Calculations on Be4Sc9Si8Te3 [P-62m] with DFT (r2SCAN) yield a conventional cell volume of 427.4 Å³ and a number of formula units Z of 1.
Calculations on cubic FeNaCs2Cl6 with BLYP yield a conventional cell volume (40 atoms) of 1235 Å³.
With DFT (PBE), we obtain for TaGe2 [P6_222] a volume of the unit cell (9 atoms) of 147.6 Å³.
Calculations on Ag4V3Si6 [I4/mmm] with DFT (PBE) yield a volume of the conventional unit cell of 396.0 Å³ and a number of atoms in the cell of 26.
With DFT (PBEsol), we obtain for SnPbZn2Te4 [P2/m] a unit-cell volume of 216.3 Å³ and a number of atoms in the cell of 8.
Calculations on CuAg [R-3m] with DFT (PBEsol) yield a cell volume V (hexagonal axes, Z = 3) of 85.15 Å³.
Calculations on TiZr2N [P6_3/mmc] with DFT (r2SCAN) yield a cell volume V (Z = 2) of 134.6 Å³ and a volume per atom of 16.83 Å³.
With DFT (r2SCAN), we obtain for LiInO2 [P63/mmc] a unit cell volume of 108.2 Å³ and a number of formula units Z of 2.
With TPSS, we obtain for PbSn2Si [P-4m2] a unit cell volume (Z = 1) of 132.7 Å³ and a volume per atom of 33.18 Å³.
Calculations on Al2ScInN4 [P-42m] with DFT-LDA yield a unit-cell volume (8 atoms) of 97.57 Å³.
With DFT (PBEsol), we obtain for In3P2Sb [P3m1] a cell volume of 169.7 Å³ and a number of formula units Z of 1.
Calculations on Ti2HfSe6 [C2/m] with r2SCAN+rVV10 yield a conventional cell volume of 417.6 Å³, a number of formula units Z of 2 and a volume per atom of 23.20 Å³.